We ran HSE06 on P impurity on a mixed (Ge,Si) site at the interface between Ti5Si3(0001) and Si0.5Ge0.5(111) (sheet concentration of 1.88×10¹⁴ atoms/cm²) (remark: another sort of site lies lower; an idealized interface; the same calculation in r2SCAN failed its lab check) and found that its barrier height for electrons (ΦB,n) is 0.58 eV and its ΦBp is 0.34 eV.

We ran r2SCAN+rVV10 with HSE06 band edges on MgAg(110) on a V2O5(001) substrate (remark: this method failed a lab check: a barrier's change between two metals on one substrate) and found that its φBn is 0.29 eV and its φBp is 2.54 eV.

When hexagonal C(0001) on a cubic ZnS(110) substrate is calculated with r2SCAN+rVV10 with HSE06 band edges (remark: this method failed a lab check: a barrier's change between two metals on one substrate), the φBn is 1.32 eV and the φBp is 2.08 eV.

When amorphous Ge0.7Si0.3O2 on Ge7Sn is calculated with r2SCAN with hybrid band edges (remark: a learned potential made the glass; this method failed its lab check), the conduction-band offset (Ge0.7Si0.3O2 minus Ge7Sn) is 2.435 eV and the valence-band offset (Ge7Sn minus Ge0.7Si0.3O2) is 4.993 eV.

When a MoSi2(110) contact to ML antimonene is calculated with r2SCAN+rVV10 with HSE06 band edges (remark: this method failed a lab check: a barrier's change between two contacts, against spectra), the φBn is 0.601 eV and the φBp is 0.868 eV.

We ran r2SCAN+rVV10 with HSE06 band edges on Mo(110) on a BaBiO3(111) substrate (remark: this method failed a lab check: a barrier's change between two metals on one substrate) and found that its φBn is -0.314 eV and its φBp is 0.902 eV.

When Ti5Si3 on CdSe(0001) is calculated with r2SCAN with HSE06 band edges (remark: this method failed a lab check: a barrier's change between two contacts on one III–V crystal; this method failed a lab check: a barrier's change between two nitrides or other such compounds on Si or Ge), the φBn is -0.88 eV and the φBp is 2.29 eV.

We ran r2SCAN+rVV10 with HSE06 band edges on PdAs2(111) on a hexagonal BN(0001) substrate (remark: this method failed a lab check: a barrier's change between two metals on one substrate) and found that its φBn is 2.29 eV and its φBp is 3.23 eV.

We ran r2SCAN+rVV10 with HSE06 band edges on LaTe(100) on an InGaO3(10-12) substrate (remark: this method failed a lab check: a barrier's change between two metals on one substrate) and found that its φBn is -0.58 eV and its φBp is 3.87 eV.

We ran r2SCAN with HSE06 band edges on SiGe(100) with a Gd3Si5 overlayer (remark: 4f levels left out) and found that its φBn is 0.36 eV and its φBp is 0.67 eV.

When NbB2(11-20) on a TiP2S6(110) substrate is calculated with r2SCAN+rVV10 with HSE06 band edges (remark: this method failed a lab check: a barrier's change between two metals on one substrate), the φBn is 1.07 eV and the φBp is 1.26 eV.

When TiAl3(112) on an AlAs(110) substrate is calculated with r2SCAN+rVV10 with HSE06 band edges (remark: this method failed a lab check: a barrier's change between two metals on one substrate), the φBn is 0.74 eV and the φBp is 1.24 eV.

When Ta3Al2C(110) on a Sr2SnS4(010) substrate is calculated with r2SCAN+rVV10 with HSE06 band edges (remark: this method failed a lab check: a barrier's change between two metals on one substrate), the φBn is 1.03 eV and the φBp is 2.55 eV.

We ran r2SCAN with HSE06 band edges on Si(100) with a MoB overlayer (remark: this method failed its lab check) and found that its φBn is 0.56 eV and its φBp is 0.56 eV.

We ran r2SCAN+rVV10 with HSE06 band edges on Co2B(101) on an AlInAs2(100) [zincblende (110)] substrate (remark: this method failed a lab check: a barrier's change between two metals on one substrate) and found that its φBn is 0.345 eV and its φBp is 1.05 eV.

Experimentally, Ti on GaP has a Schottky barrier for electrons of 1.12 eV (300 K, n-type) and a Schottky barrier for holes of 1.03 eV ((110) face, laterally homogeneous, image-force corrected, I/V). We ran r2SCAN with HSE06 band edges on GaP(110) with a Ti overlayer (remark: this method failed a lab check: a barrier's change between two contacts on one III–V crystal; this method failed a lab check: a barrier's change between two nitrides or other such compounds on Si or Ge) and found that its φBn is 1.24 eV and its φBp is 0.991 eV.